Computed values

Compound & Symmetry & Case & Theory & Remark & Result \\
\hline
NiTeBr & C2/m, monoclinic & - & r2SCAN+D3(BJ) & - & average distance from the Ni site to its 6 nearest neighbors 2.536 Å \\
Sr2CaBN3 (100) surface & P4/mmm, tetragonal & top layer half a layer of Sr2N, then CaBN2 & r2SCAN & The ionisation energy lies outside the usual range, so it may be wrong & computed surface band gap 0.29 eV \\